KCN in Amm2 / r2SCAN meta-GGA / volume of the conventional unit cell 117.2 Å³ / number of formula units Z 2
Ag₅Sn₃Sr₂ in Ibam / r2SCAN meta-GGA / volume of the conventional unit cell 996.4 Å³ / number of formula units Z 4
CsCl-type thallium iodide / HSEsol / volume of the conventional unit cell (Z = 1) 71.70 Å³
CaHN in I4mm / PET-OMAD-S (machine-learned potential) / volume of the conventional unit cell (6 atoms) 68.59 Å³ / volume per atom 11.43 Å³
Y4PdNi2Zn in R-3m / DFT (PBEsol) / volume of the conventional unit cell (hexagonal axes, 24 atoms) 478.5 Å³
NaCl-type cerium monoxide / SevenNet-l3i5 (machine-learned potential) / volume of the conventional unit cell 123.6 Å³ / number of atoms in the cell 8 / volume per atom 15.45 Å³
CrMoO6 in P4mm / DFT (PBEsol) / volume of the conventional unit cell (8 atoms) 107.5 Å³ / volume per atom 13.44 Å³
Ca₅Ir₉Si₄ in R3̄m / r2SCAN meta-GGA / volume of the conventional unit cell (hexagonal axes) 912.6 Å³ / number of formula units Z 3